Computed values

CsPr(SO4)2 [Pnna], at 300 K by r2SCAN meta-GGA → frequency below which heat is carried in 100 nm grains (50%) 44 cm-1, frequency below which heat is carried in 100 nm grains (90%) 164 cm-1
ordered MgSn₀.₅Si₀.₅As₂ [No. 82] by TASK → hole mass (harmonic mean over directions) 0.378 m_e
cesium strontium uranium oxide (Cs₄SrU₃O₁₂) [No. 229] by r2SCAN meta-GGA → field gradient's asymmetry (U) 0.00
zinc-blende BN(110) grown on ZrCoBi(110) by r2SCAN+rVV10 → work of separation 1.71 J/m², shortest distance across 2.01 Å, interface dipole 1.77 eV